First-principles data

We ran PBEsol on anatase TiO$_2$ and found that its unit cell volume (12 atoms) is 136.7 Å³.

When TiNb$_5$Co$_{16}$Al$_2$ (space group Fmmm) is calculated with SevenNet-0 (machine-learned potential), the unit cell volume (Z = 4) is 1190 Å³.

We ran PBEsol on Cs$_2$ScCl$_5$ (space group P4/mmm) and found that its unit cell volume is 273.4 Å³ and its number of atoms in the cell is 8.

We ran r2SCAN+SOC on LaAgPt$_2$In$_2$ (space group Cccm) and found that its unit-cell volume is 511.9 Å³ and its number of formula units Z is 4.